According to SevenNet-l3i5 (machine-learned potential), Al3As2Sb in Imm2 has a unit cell volume of 312.9 Å³, a number of formula units Z of 2 and a volume per atom of 26.08 Å³.